Calculated properties

When Cs2FeF5 [P4/mmm, No. 123] is calculated with HSE06+BSE, the lowest direct exciton binding energy is 2.132 eV, the E_opt (first bright exciton) is 3.651 eV and the refractive index at λ = 589 nm from the Bethe–Salpeter equation is 1.506.